PET-OMAD-S (machine-learned potential) run on RhV2 [C2/m] finished: unit cell volume = 157.4 Å³, number of formula units Z = 4
DFT (LDA) run on GaInSc2O6 [Cm] finished: unit cell volume = 230.1 Å³, number of formula units Z = 2
DFT-PBE run on CuMgSr [Pnma] finished: unit cell volume = 312.2 Å³, number of atoms in the cell = 12, volume per atom = 26.02 Å³
r²SCAN+rVV10 run on Pt5Ba8 [Amm2] finished: unit cell volume = 885.8 Å³, number of formula units Z = 2, volume per atom = 34.07 Å³
DFT-r2SCAN run on Ca3RhZn2 [Pnma] finished: unit cell volume = 611.3 Å³, number of atoms in the cell = 24
DFT-PBEsol run on Bi3Mg4K [P4/mmm] finished: unit cell volume = 251.5 Å³, number of atoms in the cell = 8
PET-MAD-S 1.6+D3(BJ) (machine-learned potential) run on SnZnAsP [Cc] finished: unit cell volume = 376.4 Å³, number of formula units Z = 4, volume per atom = 23.53 Å³
DFT-r2SCAN run on AlMn2Te4 [I-4] finished: unit cell volume = 448.3 Å³, number of formula units Z = 2
AM05 run on CoRuHfSc [F-43m] finished: unit cell volume = 249.1 Å³, number of formula units Z = 4, volume per atom = 15.57 Å³
DFT-r2SCAN run on ZnCd2Hg2Se2Te3 [Cm] finished: unit cell volume = 628.0 Å³, number of formula units Z = 2
DFT-r2SCAN run on V4Ni5ZnO16 [C2/m] finished: unit cell volume = 552.0 Å³, number of formula units Z = 2, volume per atom = 10.62 Å³
DFT-r2SCAN run on TlAg6F12 [R-3] finished: unit cell volume (hexagonal axes) = 861.8 Å³, number of formula units Z = 3, volume per atom = 15.12 Å³